Simulation summary

| Compound | Symmetry | Functional | Remark | Result |
|---|---|---|---|---|
| BY5 | P2/c | r2SCAN | the magnetic order is undecided | total magnetic moment per formula unit 0.00 μB |
| Mn2Sb2Te5 | P63/mmc | r2SCAN | - | net magnetic moment per formula unit 0.00 μB |
| MoV9 | C2/m | r2SCAN | - | magnetic moment 0.00 μB per formula unit |
| GaAl3O6 | P-1 | HSE06 | - | total spin moment per formula unit 0.00 μB |
| MnFePtCo | Imm2 | r2SCAN | - | magnetic moment 0.00 μB per formula unit |
| SrCd3O4 | Imm2 | r2SCAN | - | magnetic moment per formula unit 0.00 μB |
| CuZr2 | I4/mmm | r2SCAN | - | total spin moment 0.00 μB per formula unit |
| EuLa2Ni3Zn | Cmcm | PBE+U | another spin order may be lower | net moment per formula unit 7.30 μB |
| K2H(CN) | R3m | r2SCAN+rVV10 | - | total spin moment per formula unit 0.00 μB |
| BaMo6S8 Chevrel phase | - | PBEsol | - | magnetic moment 0.00 μB per formula unit |
| SiSe | P21/c | r2SCAN | - | magnetic moment 0.00 μB per formula unit |
| zircon DyO4V | - | PBEsol | other calculations of this phase find no net moment | net magnetic moment per formula unit 5.00 μB |
| B8CrFeLa2 | Amm2 | TM | another spin order may be lower | magnetic moment 1.93 μB per formula unit |
| ISn5Te4 | I4/m | r2SCAN+rVV10 | - | magnetic moment 0.00 μB/formula unit |
| Heusler GaHfNi2 | - | PBE+D3 | - | net moment 0.00 μB per formula unit |
| Ti2ZnN | P63/mmc | r2SCAN | - | magnetic moment 0.00 μB/formula unit |